Simulation summary

BaAgScTe2Se (Cmcm) by HSE06 hybrid DFT → optical dielectric constant 8.11, refraction index 2.85, refractive index anisotropy (Δn) 0.179, electronic zero-frequency reflectivity R(0) 0.231, electronic contribution to the polarizability 28.6 Å³ per formula unit
BiSF (Pnma) by r2SCAN+rVV10 shifted to the HSE06 gap → RI at 589 nm (along a) 3.15, index of refraction for b-polarized light (589 nm) 3.10, refractive index for 589 nm light polarised parallel to the c-axis 2.99
gamma-Nb4N3 (I4/mmm) by r2SCAN meta-GGA → reflectance (λ = 450 nm) 60 %, reflectance (λ = 550 nm) 63 %, reflectance (λ = 633 nm) 65 %, reflectance (λ = 650 nm) 65 %
SiNCl (Pca21) by diffusion Monte Carlo on cohesion (with LDA's fixed nodes, against r2SCAN) → ΔE_coh (DMC − DFT) 0.05 eV/atom
Na2LaTcN4 (Pmn21) by r2SCAN meta-GGA → formation energy per atom -0.68 eV/atom
PbTa2O6 (P-31m) by MACE-MPA-0 (machine-learned potential) → mean atomic volume 15.0 Å^3/atom
MnVI4 (P2/m) by r2SCAN+U+rVV10 → mean atomic volume 33.2 Å^3/atom
Cr2NbN2 (P-3), double counting: fixed, bands: r2scan, kelvin: 600 by r2SCAN+DMFT at 600 K with a fixed double counting, paramagnetic → theoretical paramagnetic-phase band gap from dynamical mean-field theory 0.0 eV, largest screened local moment along one axis from paramagnetic DMFT 0.69 μ_B, largest instantaneous local magnetic moment along one axis from DMFT 2.11 μ_B
AgRhF6 (P21/c) by HSE06 hybrid DFT → theoretical smallest direct gap 1.54 eV
WO2(111) covered by Cr(110) by r2SCAN+rVV10 → work of separation W_sep 2.59 J/m^2, work of adhesion (lesser of the work of separation and twice the metal surface energy) 2.59 J/m^2, contact angle (CA) 100 °, interface spacing 1.49 Å
Y2AlTe (Cmcm) by r2SCAN+rVV10 → stiffness coefficient c11 105 GPa, stiffness coefficient c12 38.9 GPa, stiffness coefficient c13 54.0 GPa, stiffness coefficient c22 134 GPa, stiffness coefficient c23 33.6 GPa, stiffness coefficient c33 109 GPa
Ba4Co3NbO12 (P1) by r2SCAN+U → effective mass of holes at 5° to the b-axis 1.9 m₀, hole mass 23° off the bc-plane normal 24 m₀, hole mass 13° off the ab-plane normal 40 m₀
Os2Si3 (Pbcn) by revPBE → theoretical E_gap 0.85 eV; vs lab value: band gap = 2.3 eV (Ru2Si3 type, orthorhombic, 300 K, direct)
Ca2CdPAs (Cmc21) by PET-MAD-S 1.6 (machine-learned potential) → modulus of rigidity (Hill average) 32.43 GPa, modulus of elasticity (Hill average) 79.74 GPa, highest zone-center phonon frequency of the computed cell 282.8 1/cm, Poisson's ratio (Hill) 0.230, polycrystalline P-wave velocity 4.784 km s⁻¹, transverse sound velocity vt of the polycrystalline aggregate 2.834 km s⁻¹
Cs2Cd3Te4 (Ibam) by r2SCAN+rVV10 → electric field gradient Vzz at Cs 1.35 ×10²¹ V/m², (Vxx − Vyy)/Vzz at the Cs site 0.23, magnitude of the Cs quadrupole coupling constant 0.112 MHz, max. NQR freq. (Cs) 0.024 MHz, electric field gradient Vzz at Te -13.4 ×10²¹ V/m², (Vxx − Vyy)/Vzz at the Te site 0.69
Hg3AsSe4Br (P63mc) by r2SCAN and r2SCAN+rVV10 → static dielectric constant κ 17.0
Mg2HgZnTe4 (Pmm2) by r2SCAN meta-GGA → wavenumber of the lowest-lying optical phonon at the Brillouin zone centre (negative if imaginary) 26.10 1/cm
Mg5ZnTe6 (P-31m), +2% uniaxial strain along [0001] by HISS+SOC → theoretical min. direct gap 0.555 eV, ΔE vs. the undeformed cell 2.834 meV atom⁻¹, uniaxial stress (tension positive) 1.772 GPa
Ra2Fe(HP2O7)(P2O7) (P1) by r2SCAN+U → per-atom electron population of the occupied Fe(3d) states 5.6, band center ε_3d − E_VBM of occupied Fe states -5.70 eV, per-atom electron population of the occupied H(1s) states 0.4, band center ε_1s − E_VBM of occupied H states -8.24 eV, per-atom electron population of the occupied P(3p) states 1.1, band center ε_3p − E_VBM of occupied P states -5.32 eV
Ca8PtZn2 (C2/m) by r2SCAN meta-GGA → formation energy per atom -0.27 eV/atom
Y4AuZn (P4/mmm) by r2SCAN meta-GGA → mean density of states in a window of roughly ±0.2 eV centred on EF 1.281 states/eV per atom
Zn3S2Te (P63mc) by PET-OMAD-S (machine-learned potential) → wavenumber of the lowest-lying optical phonon at the Brillouin zone centre (negative if imaginary) 27.46 1/cm, mean phonon thermal conductivity κph at a temperature of 300 K 7.561 W m-1 K-1, phonon thermal conductivity perpendicular to the c-axis at 300 K 8.247 W m-1 K-1, c-axis component of the lattice thermal conductivity tensor at 300 K 6.188 W m-1 K-1, orientation-averaged phonon thermal conductivity at 300 K for isotopically pure material 7.873 W m-1 K-1
NaSrGaF6 (P312) by HSE06 hybrid DFT → lattice constant a 5.492 Å, unit-cell parameter c 5.080 Å
AlB2-type VB2 by DFT (PBEsol) → ρλ product along [001] 6.304 10⁻¹⁶ Ω m²